| formula | space group | functional | result | experimental value |
|---|---|---|---|---|
| Gd₃Ni₂ | Pnma | PBE | ρ 7.96 g/cm³; energy relative to competing phases 96 meV/atom; cohesive energy of the solid 4.35 eV/atom; DOS at E_F 1.03 per eV per atom | - |
| BiCl3 | P-31c | r2SCAN+D4 | ρ 4.51 g/cm³; energy relative to competing phases 8 meV/atom | BiCl3 (Pna21): density = 4.75 g/cm³ (printed as specific gravity) |
| germanium(II) iodide (GeI₂) | R3̄m | r2SCAN+D4 | ρ 4.96 g/cm³; energy relative to competing phases -25 meV/atom | - |
| EuMnCl₄ | Cmcm | PBE | ρ 3.08 g/cm³; cohesive energy of the solid 3.67 eV/atom | - |
| ThNi₃Pt₂ | Amm2 | r²SCAN | ρ 14.04 g/cm³; energy relative to competing phases 28 meV/atom; cohesive energy of the solid 5.86 eV/atom; DOS at E_F 0.70 per eV per atom | - |
| YPd3Si2 | Imma | r²SCAN | ρ 7.76 g/cm³; energy relative to competing phases 96 meV/atom; cohesive energy of the solid 5.12 eV/atom; DOS at E_F 0.49 per eV per atom | - |
| CuCoSe₂Br₄ | Fdd2 | r2SCAN+rVV10 | ρ 5.22 g/cm³; cohesive energy of the solid 2.88 eV/atom | - |
| SmZnGa₃ | I4̄m2 | r²SCAN | ρ 7.51 g/cm³; DOS at E_F 0.247 per eV per atom | - |
| Mn₄FeIr₃N | P4/mmm | r²SCAN | ρ 12.76 g/cm³; energy relative to competing phases 79 meV/atom; cohesive energy of the solid 5.24 eV/atom; DOS at E_F 0.51 per eV per atom | - |
| La₂CCl₂ | P3̄m1 | PBE | ρ 4.13 g/cm³; energy relative to competing phases 196 meV/atom; cohesive energy of the solid 5.18 eV/atom | - |
| YPtSb | F-43m | r²SCAN | ρ 9.44 g/cm³; energy relative to competing phases -173 meV/atom; cohesive energy of the solid 5.47 eV/atom | - |
| KAu2Zn3 | P6/mmm | r²SCAN | ρ 8.59 g/cm³; cohesive energy of the solid 2.25 eV/atom; DOS at E_F 0.23 per eV per atom | - |
| Eu₂CuGaSn₂ | P3m1 | r2SCAN+rVV10 | ρ 7.62 g/cm³; cohesive energy of the solid 3.75 eV/atom; DOS at E_F 0.28 per eV per atom | - |
| TaMoCS | P3m1 | PBEsol | ρ 10.60 g/cm³; average nearest-neighbor distance ⟨d_NN⟩ 2.287 Å; lattice parameter a 3.047 Å; unit cell dimension c 6.255 Å; average of the 6 shortest interatomic distances from the S site 2.485 Å | - |
| CaCdZn | P63/mmc | r²SCAN | ρ 5.10 g/cm³; cohesive energy of the solid 1.85 eV/atom; DOS at E_F 0.56 per eV per atom | - |
| Rb₂PtSi₂ | P3̄m1 | r²SCAN | ρ 3.440 g/cm³; average nearest-neighbor distance ⟨d_NN⟩ 2.712 Å; lattice parameter a 5.968 Å; unit cell dimension c 6.607 Å; Si-site bond distance averaged over the first neighbor shell 2.103 Å | - |
| sodium cuprate(III) (NaCuO₂) | C2/m | r²SCAN | ρ 4.32 g/cm³; cohesive energy of the solid 3.82 eV/atom | - |
| BeAl₂Se₄ | Fd3̄m | r2SCAN+rVV10 | ρ 4.63 g/cm³; energy relative to competing phases 46 meV/atom; cohesive energy of the solid 4.11 eV/atom | - |
| BaPaRhIr | Pmmn | r²SCAN | ρ 10.39 g/cm³; cohesive energy of the solid 5.92 eV/atom; DOS at E_F 0.94 per eV per atom | - |
| CsCo2F7 | P2/c | r2SCAN+U | ρ 4.29 g/cm³; energy relative to competing phases 16 meV/atom | - |
| SrZrN2 | R-3m | r2SCAN+rVV10 | ρ 5.94 g/cm³; energy relative to competing phases -98 meV/atom; cohesive energy of the solid 6.02 eV/atom | - |
| Y₄Rh₉Ge₅ | R3̄m | r²SCAN | ρ 8.93 g/cm³; energy relative to competing phases 13 meV/atom; cohesive energy of the solid 5.62 eV/atom; DOS at E_F 0.47 per eV per atom | - |
| TlSbPo₂ | R3̄m | r2SCAN+rVV10 | ρ 8.78 g/cm³; energy relative to competing phases -4 meV/atom; cohesive energy of the solid 2.64 eV/atom; DOS at E_F 0.00 per eV per atom | - |
| V₂O₃(SO₄)₂ | P2₁/c | r²SCAN | ρ 2.77 g/cm³; energy relative to competing phases -58 meV/atom; cohesive energy of the solid 4.96 eV/atom | - |